DFT results

Task: estimate the DFT (r2SCAN) result for Pb$_{5}$SeTe$_{4}$ in No. 160.
Answer: unit cell volume (hexagonal axes) 1327 Å³ and number of formula units Z 3

Task: estimate the DFT (r2SCAN) result for AgAu$_{5}$In$_{4}$Sb$_{4}$ in No. 2.
Answer: unit-cell volume (14 atoms) 338.0 Å³

Q: What does N12 give for MgLi$_{2}$GeSe$_{4}$ in No. 121?
A: The cell volume V is 378.8 Å³ and the number of formula units Z is 2.

Q: What does PET-OMAD-S+D3(BJ) (machine-learned potential) give for Na$_{2}$AgP in No. 63?
A: The volume of the unit cell (Z = 4) is 315.4 Å³.

Q: What does r2SCAN+rVV10 give for La$_{2}$CrVO$_{6}$ in No. 14?
A: The volume of the conventional unit cell is 235.6 Å³ and the number of formula units Z is 2.

Task: estimate the DFT (PBEsol) result for YInN$_{2}$ in No. 8.
Answer: unit cell volume (24 atoms) 322.2 Å³ and volume per atom 13.43 Å³

Task: estimate the r2SCANh result for CaUZr$_{22}$O$_{24}$N$_{16}$ in No. 6.
Answer: conventional cell volume (Z = 1) 922.2 Å³ and volume per atom 14.41 Å³

Task: estimate the DFT (PBEsol) result for VIr$_{2}$ in No. 63.
Answer: unit cell volume 163.2 Å³, number of formula units Z 4 and volume per atom 13.60 Å³

Task: estimate the SevenNet-0 (machine-learned potential) result for NiPdSi in No. 129.
Answer: unit cell volume 77.85 Å³, number of atoms in the cell 6 and volume per atom 12.98 Å³

Task: estimate the PBE+U result for SrCr$_{2}$Nb$_{2}$O$_{9}$ in No. 36.
Answer: unit cell volume 753.2 Å³ and number of formula units Z 4

Task: estimate the BEEF-vdW result for HfVS$_{4}$ in No. 10 (remark: doubtful: it relaxed to a cell whose proportions differ from the given one's by over 8%).
Answer: cell volume V (Z = 1) 130.4 Å³

Q: What does PET-MAD-S 1.6 (machine-learned potential) give for La3Au4Sn4 in Immm?
A: The unit cell volume (22 atoms) is 553.4 Å³.